HSE06 with spin-orbit coupling predicts that Cd$_2$IBr (P3m1) has a band gap with spin-orbit coupling in HSE06 of 2.49 eV, a spin splitting at the valence edge in HSE06 of 46 meV, a spin splitting at the conduction edge in HSE06 of 3 meV, a Rashba coefficient of the conduction edge in HSE06 of 0.21 eV Å, a share of the conduction edge's spins on one axis in HSE06 of 50 % and an overall share of the conduction edge's spins on one axis in HSE06 of 50 %.